Q: What does r2SCAN+rVV10 shifted to the HSE06 gap give for C12H14CdCl4N2 (P21/c)?
A: The optical absorption edge at 1 μm⁻¹ (direct transitions only) is 4.33 eV, the calculated absorption onset relative to the band gap is 0.00 eV, the optical absorption edge at 10 μm⁻¹ (direct transitions only) is 4.33 eV, the absorption coefficient at 589 nm from direct transitions is 0.00 per μm and the limiting efficiency of a 0.5-micrometre-thick solar cell based on the direct absorption spectrum is 0.0 %.

Q: What does r2SCAN+rVV10 shifted to the HSE06 gap give for Mg(ClO₄)₂·4H₂O (#12)?
A: The optical absorption edge at 1 μm⁻¹ (direct transitions only) is 8.41 eV, the calculated absorption onset relative to the band gap is 0.77 eV, the optical absorption edge at 10 μm⁻¹ (direct transitions only) is 9.49 eV, the absorption coefficient at 589 nm from direct transitions is 0.00 per μm and the limiting efficiency of a 0.5-micrometre-thick solar cell based on the direct absorption spectrum is 0.0 %.

Task: estimate the r2SCAN shifted to the HSE06 gap result for Ac₂Hg₃O₆ (#12).
Answer: optical absorption edge at 1 μm⁻¹ (direct transitions only) 4.34 eV, calculated absorption onset relative to the band gap 0.57 eV, optical absorption edge at 10 μm⁻¹ (direct transitions only) 4.82 eV, absorption coefficient at 589 nm from direct transitions 0.00 per μm and limiting efficiency of a 0.5-micrometre-thick solar cell based on the direct absorption spectrum 0.0 %

Task: estimate the r2SCAN+U shifted to the HSE06 gap result for BaZnCrF7 (P21/c).
Answer: optical absorption edge at 1 μm⁻¹ (direct transitions only) 5.91 eV, calculated absorption onset relative to the band gap 0.12 eV, optical absorption edge at 10 μm⁻¹ (direct transitions only) 8.39 eV, absorption coefficient at 589 nm from direct transitions 0.00 per μm and limiting efficiency of a 0.5-micrometre-thick solar cell based on the direct absorption spectrum 0.0 %